formula  space group  functional  result
Nb₂V₃Si  P6₃/mmc  r2SCAN  volume of the conventional unit cell 175.8 Å³; number of atoms in the cell 12
TlInO₂  R3̄m  r²SCAN+rVV10  volume of the conventional unit cell (hexagonal axes) 182.8 Å³; number of atoms in the cell 12
Bi₃Te₂Se  P3m1  PET-MAD-S 1.6+D3(BJ) (machine-learned potential)  volume of the conventional unit cell 396.7 Å³; number of formula units Z 2
SiTeCl  C2/m  r²SCAN+rVV10  volume of the conventional unit cell 368.9 Å³; number of atoms in the cell 12
Cu₂Ga  R3m  PBEsol  volume of the conventional unit cell (hexagonal axes) 1920 Å³; number of formula units Z 51; volume per atom 12.55 Å³
C4H14Cl2CoN2O6  P21/c  r2SCAN  volume of the conventional unit cell (Z = 2) 584.1 Å³
LiNiPtSb  P4/nmm  PBEsol  volume of the conventional unit cell 113.8 Å³; number of formula units Z 2
Heusler TaRu₂Al  -  PET-MAD-S 1.6 (machine-learned potential)  volume of the conventional unit cell 232.5 Å³; number of atoms in the cell 16
ordered Ge₀.₇Si₀.₃  R3m  PBE  volume of the conventional unit cell (hexagonal axes, 30 atoms) 684.1 Å³; volume per atom 22.80 Å³
Ba₂InBS₅  Cm  r2SCAN  volume of the conventional unit cell 478.6 Å³; number of atoms in the cell 18
MgPt₃  Fmmm  EAM (force field)  volume of the conventional unit cell 249.5 Å³; number of atoms in the cell 16
C₂₂H₁₈Cl₂N₂Pd  P1̄  r²SCAN+rVV10  volume of the conventional unit cell 475.7 Å³; number of atoms in the cell 45; volume per atom 10.57 Å³